First-principles data

Calculations on Cu2FeInTe4 (I-4) with r²SCAN+rVV10 shifted to the HSE06 gap yield a n_⊥c (λ = 589 nm) of 2.23 and a n (E ∥ c, λ = 589 nm) of 2.13.
Calculations on NiTc2O8 (P-3m1) with r²SCAN+U+rVV10 shifted to the HSE06 gap yield a n_⊥c (λ = 589 nm) of 2.24 and a n (E ∥ c, λ = 589 nm) of 2.22.
With r²SCAN+U shifted to the HSE06 gap, we obtain for Cs4Rb2ZnFeO5 (Cm) a n at 589 nm along the indicatrix axis 39° from the crystallographic c axis of 1.92, a refractive index along the b axis at 589 nm of 1.93 and a principal refractive index at 589 nm (42° from a) of 1.95.
With r²SCAN+rVV10 shifted to the HSE06 gap, we obtain for NpBr6Cl (C2/m) a principal refractive index at 589 nm (37° from a) of 2.46, a RI at 589 nm (vibration direction 11° from b) of 2.51 and a n at 589 nm along the indicatrix axis 16° from the crystallographic c axis of 2.63.
Calculations on LaGaTe2 (R-3m) with r²SCAN+rVV10 shifted to the HSE06 gap yield a n_⊥c (λ = 589 nm) of 3.99 and a n (E ∥ c, λ = 589 nm) of 3.97.
Calculations on C12H8N2O6U (Cc) with r²SCAN+rVV10 shifted to the HSE06 gap yield a refractive index along the b axis at 589 nm of 1.69, a n at 589 nm along the indicatrix axis 35° from the crystallographic c axis of 1.88 and a principal refractive index at 589 nm (27° from a) of 1.91.
Calculations on Bi3O4F (P2/c) with r²SCAN shifted to the HSE06 gap yield a refractive index along the b axis at 589 nm of 2.17, a principal refractive index at 589 nm (38° from a) of 2.20 and a n at 589 nm along the indicatrix axis 30° from the crystallographic c axis of 2.25.
With r²SCAN shifted to the HSE06 gap, we obtain for Rb2Li2ZrO4 (C2/m) a n (E ∥ c, λ = 589 nm) of 1.80, a refractive index along the b axis at 589 nm of 1.86 and an index of refraction for 589 nm light polarized perpendicular to the bc-plane of 1.87.
With r²SCAN+rVV10 shifted to the HSE06 gap, we obtain for Rb2VS3 (C2/m) a refractive index along the b axis at 589 nm of 2.04, a principal refractive index at 589 nm (13° from a) of 2.27 and a n at 589 nm along the indicatrix axis 49° from the crystallographic c axis of 2.50.
Calculations on Pb2PtO6 (Pnnm) with r²SCAN shifted to the HSE06 gap yield an index of refraction along a at a wavelength of 589 nm of 2.70, a refractive index along the b axis at 589 nm of 3.39 and a n (E ∥ c, λ = 589 nm) of 2.86.
With r²SCAN shifted to the HSE06 gap, we obtain for Na2AgF4 (P21/c) a principal refractive index at 589 nm (25° from a) of 1.47, a refractive index along the b axis at 589 nm of 1.58 and a n at 589 nm along the indicatrix axis 50° from the crystallographic c axis of 1.62.
With r²SCAN+U+rVV10 shifted to the HSE06 gap, we obtain for MnVCl6 (P1) a n at 589 nm along the indicatrix axis 45° from the crystallographic c axis of 1.85, a RI at 589 nm (vibration direction 26° from b) of 2.01 and a principal refractive index at 589 nm (58° from a) of 2.55.
Calculations on chalcopyrite BeGeP2 with r²SCAN shifted to the HSE06 gap yield a n_⊥c (λ = 589 nm) of 3.34 and a n (E ∥ c, λ = 589 nm) of 3.29.
Calculations on K3NdAc2Te6 (C2/m) with r²SCAN+rVV10 shifted to the HSE06 gap yield a n at 589 nm along the indicatrix axis 34° from the crystallographic c axis of 2.50, a principal refractive index at 589 nm (49° from a) of 2.72 and a refractive index along the b axis at 589 nm of 2.72.
Calculations on CH5ClN6 (P21/c) with r²SCAN+rVV10 shifted to the HSE06 gap yield a principal refractive index at 589 nm (23° from a) of 1.65, a refractive index along the b axis at 589 nm of 1.67 and a n at 589 nm along the indicatrix axis 59° from the crystallographic c axis of 1.78.
Calculations on Li2Fe2SiO6 (C222) with r²SCAN+U shifted to the HSE06 gap yield an index of refraction along a at a wavelength of 589 nm of 1.72, a refractive index along the b axis at 589 nm of 1.76 and a n (E ∥ c, λ = 589 nm) of 1.72.
With r²SCAN shifted to the HSE06 gap, we obtain for Mg2Zr5O12 (P-1) a principal refractive index at 589 nm (56° from a) of 2.03, a RI at 589 nm (vibration direction 37° from b) of 2.07 and a principal refractive index at 589 nm (38° from a) of 2.08.
With r²SCAN shifted to the HSE06 gap, we obtain for TlH3F4 (R-3c) a n_⊥c (λ = 589 nm) of 1.56 and a n (E ∥ c, λ = 589 nm) of 1.54.
With r²SCAN+rVV10 shifted to the HSE06 gap, we obtain for InSbS4 (P2/m) a n at 589 nm along the indicatrix axis 15° from the crystallographic c axis of 2.96, a refractive index along the b axis at 589 nm of 3.11 and a principal refractive index at 589 nm (15° from a) of 3.19.
Calculations on Sr5Ga2P6 (Pbam) with r²SCAN+rVV10 shifted to the HSE06 gap yield an index of refraction along a at a wavelength of 589 nm of 3.54, a refractive index along the b axis at 589 nm of 3.57 and a n (E ∥ c, λ = 589 nm) of 3.54.
Calculations on Li5FeBr8 (Cmmm) with r²SCAN+U shifted to the HSE06 gap yield an index of refraction along a at a wavelength of 589 nm of 2.06, a refractive index along the b axis at 589 nm of 2.05 and a n (E ∥ c, λ = 589 nm) of 2.09.
Calculations on C11H10O2 (P21) with r²SCAN+rVV10 shifted to the HSE06 gap yield a n at 589 nm along the indicatrix axis 39° from the crystallographic c axis of 1.88, a refractive index along the b axis at 589 nm of 1.88 and a principal refractive index at 589 nm (32° from a) of 2.04.
With r²SCAN+rVV10 shifted to the HSE06 gap, we obtain for Rb2VSe5 (C2) a n at 589 nm along the indicatrix axis 31° from the crystallographic c axis of 3.01, a principal refractive index at 589 nm (14° from a) of 2.61 and a refractive index along the b axis at 589 nm of 2.94.
Calculations on RbMnInCl4 (P21/m) with r²SCAN+U+rVV10 shifted to the HSE06 gap yield a n at 589 nm along the indicatrix axis 40° from the crystallographic c axis of 1.89, a refractive index along the b axis at 589 nm of 1.92 and a principal refractive index at 589 nm (15° from a) of 1.95.